First-principles data

vdW-DF3-opt1 gives La4AsPBr4 in C2/m a cell volume V (Z = 2) of 625.1 Å³.
PBEsol predicts that AlAg6Ti in No. 25 has a cell volume V of 130.0 Å³ and a number of atoms in the cell of 8.
vdW-DF-cx gives BaHN in No. 62 a cell volume V (Z = 4) of 204.3 Å³.
r2SCAN+U gives VNb3RbCl11 in No. 62 a cell volume V of 1548 Å³, a number of atoms in the cell of 64 and a volume per atom of 24.18 Å³.
r2SCAN+rVV10 predicts that NiBr2 in R-3m has a cell volume V (hexagonal axes) of 209.5 Å³ and a number of atoms in the cell of 9.
PBEsol gives CdMg3Ba4 in No. 229 a cell volume V of 611.5 Å³, a number of atoms in the cell of 16 and a volume per atom of 38.22 Å³.
r2SCAN+rVV10 gives Ag4CaSb2 in R-3m a cell volume V (hexagonal axes, Z = 3) of 459.6 Å³.
r2SCAN gives Hf3GeC2 in No. 194 a cell volume V (12 atoms) of 176.9 Å³.
r2SCAN+U gives Mg3Ni2Mn3O8 in C222 a cell volume V (32 atoms) of 316.5 Å³.
r2SCAN gives Sc2Ag3RbTe5 in No. 63 a cell volume V (44 atoms) of 1293 Å³.
PET-MAD-S 1.6 (machine-learned potential) predicts that LaScSe2 in R-3m has a cell volume V (hexagonal axes, Z = 3) of 291.3 Å³.
PBEsol predicts that CuPtCe2Mg4 in No. 6 has a cell volume V of 173.4 Å³ and a number of atoms in the cell of 8.
PBEsol predicts that Sn2Pb5S7 in No. 71 has a cell volume V of 703.4 Å³, a number of formula units Z of 2 and a volume per atom of 25.12 Å³.
r2SCAN gives Cr2Si in No. 139 a cell volume V of 70.26 Å³ and a number of atoms in the cell of 6.
PET-OMat-S (machine-learned potential) predicts that fluorite-type strontium difluoride has a cell volume V of 201.8 Å³ and a number of formula units Z of 4.
LDA predicts that Al5AsSb4 in No. 123 has a cell volume V (10 atoms) of 204.4 Å³.
MACE-MPA-0 (machine-learned potential) predicts that Sc3Co2Zn in P4/mmm has a cell volume V (6 atoms) of 99.20 Å³ and a volume per atom of 16.53 Å³.
r2SCAN+rVV10 gives SrNb2WSe6 in P-62m a cell volume V (Z = 1) of 242.8 Å³ and a volume per atom of 24.28 Å³.
r2SCAN gives Cd3BeS4 in P-43m a cell volume V of 177.0 Å³ and a number of formula units Z of 1.
PBEsol gives CrCo2 in Cm a cell volume V (12 atoms) of 123.3 Å³.
r2SCAN gives Li2Ca2MgTl5 in P4/mbm a cell volume V (20 atoms) of 489.2 Å³.
PBEsol predicts that ZnMnTe2 in No. 8 has a cell volume V of 227.0 Å³ and a number of atoms in the cell of 8.
PET-OMAD-S (machine-learned potential) gives Cs2MgI3Br in Immm a cell volume V of 582.0 Å³ and a number of atoms in the cell of 14.
HSE06 predicts that Ni4LaGe in No. 65 has a cell volume V of 174.5 Å³ and a number of atoms in the cell of 12.
PBEsol predicts that dipotassium tetrachlorozincate in No. 139 has a cell volume V (14 atoms) of 365.1 Å³.
MEAM (force field) gives Pd7Fe in No. 225 a cell volume V (32 atoms) of 463.8 Å³.
rSCAN predicts that AgLiSe in No. 216 has a cell volume V of 242.2 Å³ and a number of formula units Z of 4.
r2SCAN+rVV10 gives K3YCl6 in Fm-3m a cell volume V (40 atoms) of 1329 Å³ and a volume per atom of 33.23 Å³.
PBEsol gives Fe6CrGe6 in No. 191 a cell volume V (13 atoms) of 167.7 Å³.
r2SCAN+D3(BJ) predicts that monoclinic tetrathiafulvalene (C6H4S4) has a cell volume V of 379.4 Å³ and a number of formula units Z of 2.
r2SCAN+rVV10 gives CdIn2GeN4 in Pmn21 a cell volume V (Z = 2) of 228.0 Å³.
PBE gives Ni2ZnGe in Fm-3m a cell volume V of 196.6 Å³ and a number of atoms in the cell of 16.